magnesium zinc nitride Mg₂ZnN₂ (I4/mmm), electron self-trapping | r2SCAN (remark: no self-trapped carrier was found) | trapping energy: 0.00 eV
CdBiS₂Br (C2/m), self-trapped hole (STH) | r2SCAN (remark: no self-trapped carrier was found) | trapping energy: 0.00 eV